HSE06 predicts that intermetallic ScZrIn₆ (space group P4/mmm) (remark: doubtful: it includes the strain energy of another functional's geometry) has a formation energy per atom of -0.32 eV atom⁻¹. When Bi2O3 (monoclinic, P21/c) is measured, the formation enthalpy is -574 kJ/mol (298 K). r2SCAN gives bismuth oxide (Bi₂O₃) (space group P-43n) a formation energy per atom of -1.15 eV atom⁻¹. r2SCAN gives CuPdSbS3 (space group P212121) a formation energy per atom of -0.41 eV atom⁻¹. vdW-DF-C09 predicts that intermetallic Nb₄W₂Ta₃ (space group P-3m1) (remark: doubtful: it includes the strain energy of another functional's geometry) has a formation energy per atom of -0.02 eV atom⁻¹. r2SCAN predicts that KYbS2 (space group R-3m) has a formation energy per atom of -1.94 eV atom⁻¹. r2SCAN+rVV10 predicts that Pt₄SSe₉Ta (space group P3m1) has a formation energy per atom of -0.55 eV atom⁻¹. r2SCAN+rVV10 gives Y2NBr2Cl (space group C2/m) a formation energy per atom of -2.27 eV atom⁻¹. SCAN predicts that intermetallic CaLaAuGa (space group F-43m) has a formation energy per atom of -0.81 eV atom⁻¹. HSE06 gives HfS (space group P63mc) (remark: doubtful: it includes the strain energy of another functional's geometry) a formation energy per atom of -1.10 eV atom⁻¹. optB88-vdW predicts that AsTeY₂ (space group R-3m) has a formation energy per atom of -1.59 eV atom⁻¹. r2SCAN predicts that palladium cobalt platinum germanide (PdCo₂PtGe₂) (space group Amm2) has a formation energy per atom of -0.14 eV atom⁻¹. PET-OMAD-S (machine-learned potential) predicts that PdAl2 (space group Fm-3m) has a formation energy per atom of -0.60 eV atom⁻¹. r2SCAN predicts that Tl2PuO4 (space group C2/m) has a formation energy per atom of -1.90 eV atom⁻¹. r2SCAN gives intermetallic Ir₂PtAl₃ (space group P4/mmm) a formation energy per atom of -1.04 eV atom⁻¹. r2SCAN-L gives intermetallic AgAuCu₃In (space group P3m1) (remark: doubtful: it includes the strain energy of another functional's geometry) a formation energy per atom of 0.02 eV atom⁻¹. r2SCAN+rVV10 gives calcium lanthanum phosphide (CaLa₃P₄) (space group Pm-3m) a formation energy per atom of -1.58 eV atom⁻¹. PET-MAD-S 1.6 (machine-learned potential) predicts that BaSrPb2Te4 (space group P2/m) has a formation energy per atom of -1.28 eV atom⁻¹. r2SCAN gives intermetallic Zr₂CrIn (space group P4/mmm) a formation energy per atom of -0.08 eV atom⁻¹. GAM gives indium gallium antimonide (InGa₄Sb₅) (space group Imm2) a formation energy per atom of -0.15 eV atom⁻¹. r2SCAN+D3(BJ) predicts that PdPtSTe₃ (space group P3m1) has a formation energy per atom of -0.36 eV atom⁻¹. r2SCAN predicts that Cr₃GeN (space group P-42₁m) has a formation energy per atom of -0.32 eV atom⁻¹. r2SCAN gives Ca4Cu3In (space group Pmm2) a formation energy per atom of -0.18 eV atom⁻¹. r2SCAN gives K₂MoN₁₂Nb₂Si₆ (space group P-62m) a formation energy per atom of -1.10 eV atom⁻¹. r2SCAN gives yttrium platinum selenide (Y₄PtSe₃) (space group I4/mmm) a formation energy per atom of -1.83 eV atom⁻¹.